DFT results

compound	space group	functional	remark	result
TiMnIrNi	P42/mmc	DFT (PBEsol)	doubtful: it relaxed to a cell whose proportions differ from the given one's by over 8%; another spin order may be lower	total magnetic moment 2.27 μB/formula unit
calcium metaphosphate	P1	r2SCAN meta-GGA	-	net moment 0.00 μB/formula unit
K4Mn3O4(OH)2	C2	r2SCAN meta-GGA	-	total magnetic moment 5.00 μB per formula unit
Zr4Si3Sb5	P-42m	r2SCAN meta-GGA	-	total magnetic moment per formula unit 0.00 μB
mercury selenide	P4	r2SCAN meta-GGA	-	net magnetic moment 0.00 μB/formula unit
MnTc2O4	Fd-3m	r2SCAN+U	-	net moment m per formula unit 1.00 μ_B
Mg2VNi9	P4/mmm	r2SCAN meta-GGA	-	net magnetic moment 2.30 μB per formula unit
GeNb2Te4	P21/c	r2SCAN+D4	-	net moment m per formula unit 0.00 μ_B
Ti2Co3Al	Cmmm	rSCAN	-	magnetic moment 2.00 μB per formula unit
Cs2SrCdBr6	R-3m	r2SCAN+rVV10	-	total magnetic moment per formula unit 0.00 μB
FeRu2In	R-3m	PBEsol+SOC	-	net moment m per formula unit 0.00 μ_B
ScHf2Ir4Zn	R-3m	r2SCAN meta-GGA	-	total magnetic moment per formula unit 0.9 μB
Cu2Sn	P63/mmc	r2SCAN meta-GGA	-	magnetic moment 0.00 μB per formula unit
red lead	P42/mbc	r2SCANh	-	total magnetic moment 0.00 μB/formula unit
Sc3Hf6Co8	P4/m	r2SCAN meta-GGA	-	magnetic moment 6.51 μB per formula unit
TiNbRu2	P4/mmm	DFT (PBEsol)	-	net moment 0.00 μB/formula unit
GdMgSn	I4/mmm	r2SCAN meta-GGA	-	magnetic moment per formula unit 0.00 μB
Rh7Ag2In8	I4/mmm	DFT (PBEsol)	-	magnetic moment 0.00 μB/formula unit
MnGaP2O8	C2	HSE06 hybrid DFT	another spin order may be lower	net moment per formula unit 4.00 μB
Ga4GeSiS4	R3m	r2SCAN+D4	-	total spin moment 0.00 μB per formula unit
Li3Dy	Fm-3m	rMS-RPBEl	doubtful: the run may have ended in a false, metastable or unconverged electronic or spin state; another spin order may be lower	magnetic moment 5.01 μB per formula unit
RhCu	P-6m2	r2SCAN meta-GGA	doubtful; another spin order may be lower	net moment m per formula unit 0.63 μ_B
aluminum oxyfluoride	Pmmn	r2SCAN+D4	-	magnetic moment 0.00 μB/formula unit
BePd3P16F48	F-43m	r2SCAN meta-GGA	the magnetic order is undecided	net moment m per formula unit 2.00 μ_B
Na2HgSiTe4	I-4	r2SCAN meta-GGA	-	magnetic moment 0.00 μB per formula unit
Li6Au3In	P21/m	r2SCAN meta-GGA	-	magnetic moment 0.00 μB/formula unit
Li2CaEu2F8	I4/mmm	r2SCAN meta-GGA	the magnetic order is undecided	net magnetic moment 14.00 μB/formula unit
MnFePd6	P4/mmm	DFT (PBEsol)	-	total magnetic moment 8.72 μB per formula unit
Mn3NiAl4	C2/m	DFT (PBEsol)	another spin order may be lower	net magnetic moment 5.20 μB/formula unit
FeNi2Si2	P-3m1	r2SCAN meta-GGA	-	total spin moment 0.00 μB per formula unit
LaCoMnO6	P312	r2SCAN meta-GGA	the magnetic order is undecided	magnetic moment per formula unit 1.00 μB
Ca4GeS5	I4	r2SCAN meta-GGA	-	total spin moment per formula unit 0.00 μB